First-principles data

With LC-ωPBE, we obtain for zinc blende Si$_{0.5}$Ge$_{0.5}$ a calculated E$_{gap}$ of 5.4 eV. Experimentally, Si0.5Ge0.5 (alloy, amorphous) has an optical gap of 1.43 eV (film, hydrogenated a-Si,Ge:H, about 50 at.% Ge, magnetron sputtered, Tauc plot).